Q: What does r2SCAN+rVV10 give for K2Sn3I8 (space group C2/m, No. 12)?
A: The Bader volume averaged over K sites is 23.0 Å3, the Bader volume averaged over Sn sites is 25.2 Å3 and the Bader volume averaged over I sites is 53.2 Å3.

Q: What does r2SCAN+rVV10 give for Pm-3m TaIr3(110) on Cmcm Sr3Sn2O7(100)?
A: The d_min (film–substrate) is 1.84 Å and the interfacial dipole is 2.57 eV.

Q: What does r²SCAN give for HfMnRuRh (space group F-43m, No. 216)?
A: The Bader volume averaged over Hf sites is 12.4 Å3, the Bader volume averaged over Mn sites is 11.3 Å3, the Bader volume averaged over Ru sites is 19.2 Å3 and the Bader volume averaged over Rh sites is 19.1 Å3.

Q: What does r2SCAN+rVV10 with HSE06 band edges give for InSe on SnSe?
A: The CBO (InSe relative to SnSe) is -0.843 eV.

Q: What does r2SCAN+rVV10 give for SrGaSn (space group P6_3/mmc, No. 194)?
A: The mass density is 5.45 g/cm³, the E_compound − E_competing phases is -20 meV atom⁻¹, the cohesive energy is 3.45 eV atom⁻¹ and the density of states at the Fermi level is 0.16 per eV per atom.

Q: What does GGA-PBEsol give for BeCu2SiS4 (space group I-4, No. 82)?
A: The configurational energy (I-42m ordering taken as zero) is -32.86 meV atom⁻¹.

Q: What does isotropic Eliashberg theory in r2SCAN give for YZn10Al2 (space group Fmmm)?
A: The isotropic Eliashberg Tc is 0.2 K.

Task: estimate the r²SCAN result for niobium digermanide (space group Fddd, No. 70).
Answer: average interband contribution to Im(ε) in the 800–2500 nm range 23

Task: estimate the HSE result for Cd4Zn2Al (space group I4/mmm, No. 139) (remark: doubtful: it includes the strain energy of another functional's geometry).
Answer: ΔEf 0.16 eV atom⁻¹

Q: What does r2SCAN+rVV10 with HSE06 band edges give for a Li_{Mg} center in NiAs-type magnesium telluride (Δμ at the growth limit of lowest defect ΔHf)?
A: The formation energy with the Fermi level at midgap is 0.04 eV.

Task: estimate the r²SCAN result for Hf3PdPt2In2Al (space group Amm2, No. 38).
Answer: DOS at the Fermi level 0.22 per eV per atom

Task: estimate the r²SCAN result for Mg2Cr3VS8 (space group R-3m, No. 166) (evaluated at temperature T = 600 K).
Answer: κ_lat (a axis) 3.6 W/m-K, LTC along the b-axis 3.6 W/m-K and κ_lat (c axis) 2.7 W/m-K